DFT results

- CuNiSr$_2$As$_2$ in P$\bar{6}$m2: PBEsol+DMFT electronic specific heat coefficient 7.290 mJ/(mol K²)
- CsCo2P2 in I4/mmm, -0.8% uniaxial strain along [001]: PBEsol+DMFT electronic specific heat coefficient 7.360 mJ/(mol K²)
- CrNb$_2$ZrC$_4$ (11$\bar{2}$0) in R3m, 4.7-Å-thick slab: PBEsol+DMFT electronic specific heat coefficient 17.448 mJ/(mol K²)
- FeSn4 in P4/mcc, +0.5% biaxial strain in the (001) plane: PBEsol+DMFT (remark: doubtful: the k-mesh, or the interpolation on it, may be too coarse) electronic specific heat coefficient 6.810 mJ/(mol K²)
- Nb$_3$ZrN$_4$ in I4/mmm: PBEsol+DMFT electronic specific heat coefficient 10.184 mJ/(mol K²)
- Ir$_3$Fe in Pm$\bar{3}$m, [110] axis strained by +2.25%, remaining dimensions unchanged: PBEsol+DMFT electronic specific heat coefficient 17.504 mJ/(mol K²)
- GeNb$_2$GaSb$_2$ in P$\bar{4}$m2: PBEsol+DMFT electronic specific heat coefficient 5.154 mJ/(mol K²)
- RhCo2Ni2Al5 in P4/mmm, (101) surface, 5.6 Å film: PBEsol+DMFT electronic specific heat coefficient 49.21 mJ/(mol K²)